First-principles data

| Compound | Space group | Method | Unit cell volume (Z = 2) [Å³] | Volume per atom [Å³] |
|---|---|---|---|---|
| Ti2NbMoS8 | C2/m | CHGNet 0.3.0 (machine-learned potential) | 461.4 | 19.23 |